First-principles data

With r²SCAN + spin-orbit coupling, we obtain for TiTaFeRu [F-43m] an iron orbital moment m_orb for S ∥ c of 0.031 μB and a Ru orbital moment for magnetization along the a axis of 0.002 μB.
With r²SCAN + spin-orbit coupling, we obtain for electrons in Sc(IO3)3 [R-3, rhombohedral] a thermoelectric power (TEP) at 600 K with doping of 1e+18 per cubic centimetre of -757 uV/K, a thermoelectric power (TEP) at 600 K with doping of 1e+19 per cubic centimetre of -559 uV/K, a thermoelectric power (TEP) at 600 K with doping of 1e+20 per cubic centimetre of -360 uV/K and a thermoelectric power (TEP) at 600 K with doping of 1e+21 per cubic centimetre of -160 uV/K.
With HSE06 + spin-orbit coupling, we obtain for holes in ZnSnSbP [Cc, monoclinic] a maximum PF/τ at 300 K of 5.2 ×10¹⁰ W/(m K² s), a maximum PF/τ at 600 K of 20 ×10¹⁰ W/(m K² s) and a maximum PF/τ at 900 K of 41 ×10¹⁰ W/(m K² s).
With r²SCAN, we obtain for CuAuO2 [P6_3/mmc, hexagonal] a magnetisation μ0M of 0.42 T and a DOS spin polarization at EF of 6 %.
With r²SCAN+rVV10, we obtain for LiF(100) grown on Cs2HgO2(001), fit 2 an interfacial work of separation of 0.192 J m⁻², a closest atomic contact across the interface of 3.10 Å and an interface dipole potential of 0.449 eV.
With r²SCAN, we obtain for SrMgSn6 [Amm2] an ε2^inter(0.5 eV) of 118, an ε2^inter(0.75 eV) of 80, an ε2^inter(1 eV) of 53, an ε2^inter(1.25 eV) of 41, an ε2^inter(1.5 eV) of 39 and an ε2^inter(2 eV) of 26.
Calculations on ZnInCrSe4 [Imma, orthorhombic] (at 600 kelvin) with r²SCAN yield an intragrain lattice thermal conductivity along a for a grain size of 100 nm of 1.6 W/m·K, a b-axis κph within one 100 nm crystallite of 1.4 W/m·K and a single-grain lattice thermal conductivity κl (c axis, 100 nm grain) of 1.4 W/m·K.
Calculations on La3Mg3Pt2In [P-62m, hexagonal] with r²SCAN yield an EFG Vzz (La) of -10.9 ×10²¹ V/m², a magnitude of the La quadrupole coupling constant of 54.4 MHz, a La NQR frequency ν_NQR (highest line) of 11.6 MHz and an EFG Vzz (Mg) of -0.20 ×10²¹ V/m².
With r²SCAN, we obtain for Sr2Ag2NiO2Se2 [I4/mmm, tetragonal] an EFG Vzz (Ag) of -2.26 ×10²¹ V/m², an EFG asymmetry parameter η at the Ag site of 0.03, an EFG Vzz (Sr) of 3.16 ×10²¹ V/m², an EFG asymmetry parameter η at the Sr site of 0.00, a magnitude of the Sr quadrupole coupling constant of 23.3 MHz and a Sr NQR frequency ν_NQR (highest line) of 3.89 MHz.
Calculations on Ni9PdAl2 [P4/mmm] with r²SCAN yield an ε2^inter(0.5 eV) of 96, an ε2^inter(0.75 eV) of 71, an ε2^inter(1 eV) of 56, an ε2^inter(1.25 eV) of 37, an ε2^inter(1.5 eV) of 28 and an ε2^inter(2 eV) of 21.
Calculations on Ti3Co4In [P4/mmm, tetragonal] with r²SCAN yield a magnetic moment per atom of 0.38 μB/atom.
Calculations on LaInTe2 [R3m, rhombohedral] (under uniaxial strain of -1% in the [11-20] direction) with vdW-DF yield a computed lowest direct band-gap energy E_dir of 1.741 eV.
With r²SCAN, we obtain for a neutral oxygen vacancy defect (Vac_O) in Bi2Mg4O9 [P-3c1, trigonal] (12g position, fractional coordinates 0.03, 0.37, 0.92, O-rich chemical potential) a ΔEf of 1.95 eV.
With r²SCAN, we obtain for Ba2Ti6O11N2 [Cm] (remark: signs depend on the cell's orientation) a Pockels coefficient r13 of 5.18 pm/V, a Pockels coefficient r33 of 4.09 pm/V, a Pockels coefficient r62 of -2.66 pm/V, a Pockels coefficient r51 of 1.79 pm/V, a Pockels coefficient r53 of -1.62 pm/V and a Pockels coefficient r11 of 0.92 pm/V.
With rev-vdW-DF2, we obtain for YHf2N3 [I4/mmm, tetragonal] (remark: doubtful: the pseudopotential, basis or grid may have caused an error) an E_f of -1.93 eV per atom.
Calculations on Bi5O7(NO3) [P2_1/c, monoclinic] with r²SCAN shifted to the HSE06 gap yield a photon energy at which the direct absorption coefficient reaches 1 μm⁻¹ of 4.00 eV, a computed absorption onset energy minus bandgap of 0.09 eV, a photon energy at which the direct absorption coefficient reaches 10 μm⁻¹ of 4.71 eV, a direct optical absorption coefficient α at λ = 589 nm of 0.00 per μm and an ideal solar cell efficiency for a 0.5 μm thick absorber with direct absorption only of 0.0 %.
Calculations on the (100) surface of Rb3AuPb4 [Pmmn, orthorhombic] (Pb-terminated, with Rb3AuPb2 beneath) with r²SCAN yield a height of occupied surface states above the valence-band maximum (VBM) of 0.26 eV and a tensile surface stress τ averaged over in-plane directions of 0.0 N/m.
With PBEsol+DMFT at 600 K with a fixed double counting, we obtain for AgMo6S8 Chevrel phase (double counting: fixed, kelvin: 600) a DMFT magnetic-ion character of the band-edge states (lesser of the two edge values, 0 if there is no gap or a broad band defines it) of 0.00 %.
Calculations on RhAl [P4/mmm, tetragonal] with GGA-PBEsol yield a DOS within ~0.4 eV of EF of 0.353 states/eV per atom, a G_VRH of 100.1 GPa, an E_VRH of 259.6 GPa, a highest zone-center phonon frequency of the computed cell of 341.3 cm⁻¹, a polycrystalline Poisson's ratio ν (Hill average) of 0.297 and a speed of sound (longitudinal, polycrystalline) of 6.495 km/s.
Calculations on Gd2MnSbO7 [Imma, orthorhombic] with r²SCAN+U yield a site-projected magnetic moment of Mn of 3.44 μB.
With r²SCAN+rVV10, we obtain for Cs3Ta2OCl10 [I4/mmm] a magnetisation μ0M of 0.024 T.
With r²SCAN, we obtain for RhPd2Pt [P63/mmc] a Rh 4d electron count per atom (filled states) of 8.1, an EF-referenced center of mass of the occupied Rh 4d partial DOS of -2.73 eV, a Pd 4d electron count per atom (filled states) of 9.2, an EF-referenced center of mass of the occupied Pd 4d partial DOS of -2.86 eV, a Pt 5d electron count per atom (filled states) of 9.0 and an EF-referenced center of mass of the occupied Pt 5d partial DOS of -3.20 eV.
With r²SCAN+rVV10, we obtain for C30H26Cu3N4O10 [P-1, triclinic] a bulk modulus divided by modulus of rigidity of 2.71, a longitudinal acoustic velocity of 2.98 km/s, a transverse wave speed cT of 1.48 km/s, a vm of 1.66 km/s, a Debye temperature of 234 K and a κL,min of 0.74 W/m·K.
With r²SCAN+rVV10, we obtain for Ba5BiI5 [C2/m, monoclinic] a ⟨V_Bader⟩(Ba) of 31.4 Å^3, a ⟨V_Bader⟩(Bi) of 61.7 Å^3 and a ⟨V_Bader⟩(I) of 55.9 Å^3.
With r²SCAN, we obtain for AgIn2Ga5 [P2_1/m, monoclinic] a plasma frequency ωp of 5.97 eV, a √⟨v_F²⟩ of 8.41 ×10⁵ m/s, a ρλ of 12.8 ×10⁻¹⁶ Ω m², a minimum plasma frequency of 4.70 eV, an ωp,max of 7.04 eV and a product of resistivity and electron mean free path along the most favourable axis of 9.78 ×10⁻¹⁶ Ω m².
Calculations on monolayer SnO on Y(0001) with r²SCAN+rVV10 yield an ideal work of separation (unrelaxed) of 1.221 J m⁻², an equilibrium interlayer distance deq of 2.783 Å, a contact work function of 3.313 eV and a change in E_vac after adding the 2D layer of 0.447 eV.
Calculations on C22H20CoN6O10 [P-1, triclinic] with r²SCAN+rVV10 yield an EFG Vzz (Co) of -28.1 ×10²¹ V/m², an EFG asymmetry parameter η at the Co site of 0.07, a magnitude of the Co quadrupole coupling constant of 285 MHz and a Co NQR frequency ν_NQR (highest line) of 61.0 MHz.
With HSE, we obtain for CsZn4Bi3 [P4/mmm] (remark: doubtful) a DOS within ~0.2 eV of EF of 0.106 states/eV per atom.
With r²SCAN, we obtain for HoPtIn [P-62m, hexagonal] an In 5p electron count per atom (filled states) of 2.2 and an EF-referenced center of mass of the occupied In 5p partial DOS of -2.82 eV.
With r²SCAN+rVV10, we obtain for Sb2Te2Se on HfS2 an Eb of 14.36 meV Å⁻², a van der Waals gap of 3.485 Å and an interface dipole energy of -0.175 eV.
Experimentally, Bi2TeSe2 (tetradymite structure, R-3m) has a density of 7.94 g/cm³ (from X-ray cell). Experimentally, Bi2TeSe2 (R-3m) has a formation enthalpy of -128 kJ/mol. Calculations on Bi2TeSe2 [R3m] with r²SCAN+rVV10 yield a distance to the convex hull of 1 meV atom⁻¹, a cohesion energy of 2.99 eV per atom, a density of 7.55 g/cm3 and a DFT+SOC formation energy of -0.297 eV per atom.
With r²SCAN, we obtain for Sc5Mg2Pt2In [P4/mbm, tetragonal] a Sc 3d projected DOS at the Fermi level (states/eV per Sc atom) of 1.00, a Pt 5d projected DOS at the Fermi level (states/eV per Pt atom) of 0.074, an In 5s projected DOS at the Fermi level (states/eV per In atom) of 0.018 and an In 5p projected DOS at the Fermi level (states/eV per In atom) of 0.48.